r²SCAN predicts that V$_3$AsO (space group Cmcm) has a volume of the unit cell (Z = 4) of 254.8 Å³. r²SCAN gives AgAuP3 (space group C2/m) a volume of the unit cell (20 atoms) of 386.2 Å³. r²SCAN predicts that Sc$_5$PTe$_4$ (space group R$\bar{3}$m) has a volume of the unit cell (hexagonal axes, 30 atoms) of 722.4 Å³. rVV10 predicts that AlN (space group P$\bar{6}$m2) has a volume of the unit cell (4 atoms) of 51.47 Å³. PBE gives B$_2$O$_3$ (space group I2$_1$3) a volume of the unit cell (20 atoms) of 329.4 Å³. r²SCAN predicts that KNa$_2$Au$_3$C$_6$ (space group C2/m) has a volume of the unit cell of 482.0 Å³ and a number of formula units Z of 2. SevenNet-l3i5 (machine-learned potential) predicts that Nb12MoW3 (space group I4/mmm) has a volume of the unit cell of 570.2 Å³ and a number of atoms in the cell of 32. SevenNet-0 (machine-learned potential) predicts that ordered Ti$_{0.75}$Zr$_{0.25}$O$_2$ (space group P$\bar{4}$2m) has a volume of the unit cell of 125.3 Å³ and a number of atoms in the cell of 12. PBE gives SiGe (space group Pm) a volume of the unit cell of 353.0 Å³ and a number of formula units Z of 8. r2SCAN+U predicts that Mn4PtAl2B4O12 (space group I-42m) has a volume of the unit cell of 536.4 Å³ and a number of atoms in the cell of 46. LAK gives YNb (space group Pm$\bar{3}$m) a volume of the unit cell of 50.44 Å³ and a number of formula units Z of 1. r2SCAN+rVV10 gives RhTe$_6$I$_3$ (space group R$\bar{3}$c) a volume of the unit cell (hexagonal axes) of 2061 Å³ and a number of atoms in the cell of 60. WC predicts that Cs2CaCd2Te4 (space group C2/m) has a volume of the unit cell (Z = 2) of 663.3 Å³. PBEsol gives Fe3Ge2 (space group R-3m) a volume of the unit cell (hexagonal axes) of 388.2 Å³ and a number of atoms in the cell of 30. PBEsol gives V$_3$Mo$_3$Si$_2$ (space group R32) a volume of the unit cell (hexagonal axes) of 321.7 Å³ and a number of formula units Z of 3. PET-MAD-S 1.6 (machine-learned potential) gives Cd$_3$SSe$_2$ (space group Cm) a volume of the unit cell of 662.7 Å³ and a number of formula units Z of 4. HSE06 predicts that ScAl4As5 (space group I-4) has a volume of the unit cell of 480.6 Å³, a number of atoms in the cell of 20 and a volume per atom of 24.03 Å³. LAK gives MgHfPd2 (space group Fm-3m) a volume of the unit cell of 282.8 Å³ and a number of atoms in the cell of 16. HSE06 gives CsNaTl$_2$W$_2$O$_8$ (space group P$\bar{3}$m1) a volume of the unit cell (14 atoms) of 273.4 Å³ and a volume per atom of 19.53 Å³. r²SCAN gives LaY$_3$Co$_2$In$_2$ (space group Cm) a volume of the unit cell (Z = 2) of 394.2 Å³. PBEsol predicts that SiC (space group Cm) has a volume of the unit cell (Z = 12) of 255.2 Å³. r²SCAN gives Fr2NaLiS2 (space group P-4m2) a volume of the unit cell of 177.2 Å³ and a number of formula units Z of 1. r2SCAN+rVV10 predicts that NaNbSe2 (space group P-6m2) has a volume of the unit cell of 81.20 Å³ and a number of atoms in the cell of 4. MACE-MPA-0 (machine-learned potential) predicts that ScZrNO$_2$ (space group I2$_1$2$_1$2$_1$) has a volume of the unit cell of 257.8 Å³, a number of formula units Z of 4 and a volume per atom of 12.89 Å³. PET-OMat-S (machine-learned potential) gives Ti$_2$WAl$_5$ (space group Pmm2) a volume of the unit cell (Z = 1) of 125.8 Å³. OFR2 predicts that HgScAu$_2$Si$_2$ (space group P$\bar{6}$m2) has a volume of the unit cell (Z = 1) of 109.1 Å³. r2SCAN+rVV10 predicts that TiO(NO$_3$)$_2$ (space group Cmc2$_1$) has a volume of the unit cell (Z = 4) of 480.0 Å³. r²SCAN gives Sc$_2$AlB$_2$ (space group P$\bar{6}$m2) a volume of the unit cell of 71.55 Å³ and a number of formula units Z of 1. r2SCAN+rVV10 gives Cs$_3$GeCl$_7$ (space group P4/mbm) a volume of the unit cell of 689.0 Å³, a number of formula units Z of 2 and a volume per atom of 31.32 Å³. r2SCAN+U predicts that Mg$_2$MnSnO$_6$ (space group R3) has a volume of the unit cell (hexagonal axes) of 308.7 Å³, a number of formula units Z of 3 and a volume per atom of 10.29 Å³. PBEsol gives AgFeIr$_2$ (space group Fm$\bar{3}$m) a volume of the unit cell (16 atoms) of 225.9 Å³. PET-MAD-S 1.6 (machine-learned potential) predicts that SrMgAg$_2$In$_2$ (space group P$\bar{3}$m1) has a volume of the unit cell (Z = 1) of 147.5 Å³ and a volume per atom of 24.58 Å³.